DFT results

1. Al in place of Si at the interface of Sc3Si5(11-20) on Si(001), 0.56×10¹⁴ per cm²: r²SCAN (remark: a nearly equal site gives another shift; the reference site may not be converged; an idealized interface; this method failed its lab check) ΔE_seg (bulk Si → interface) -0.98 eV, interfacial segregation energy relative to bulk Sc3Si5 0.10 eV